Formula  Space group  System  Method  Remark  Result
pseudobrookite-type FeTi<sub>2</sub>O<sub>5</sub>  -  temperature: 300, mass of: O, mass: 4.9  Boltzmann equation in r2SCAN+U, with O's mass set to 4.9  without scattering by spins  b-axis lattice thermal conductivity κ<sub>l</sub> at T = 300 K from Boltzmann transport theory in r2SCAN+U, with one element assigned a different mass 11.24 W m⁻¹ K⁻¹; lattice thermal conductivity along the c axis at 300 K (BTE, r2SCAN+U, one element's mass altered) 12.29 W m⁻¹ K⁻¹
Nb<sub>2</sub>V<sub>4</sub>O<sub>9</sub>  P-3c1  temperature: 300, grain: 50, mass of: Nb, mass: 181.0  Boltzmann equation in r2SCAN+U, with Nb's mass set to 181  without scattering by spins  b-axis lattice thermal conductivity κ<sub>l</sub> at T = 300 K from Boltzmann transport theory in r2SCAN+U, with one element assigned a different mass 7.95 W m⁻¹ K⁻¹; lattice thermal conductivity along the c axis at 300 K (BTE, r2SCAN+U, one element's mass altered) 7.78 W m⁻¹ K⁻¹; average lattice thermal conductivity for a grain size of 50 nm at 300 K (BTE, r2SCAN+U, atomic mass of one element changed) 3.29 W m⁻¹ K⁻¹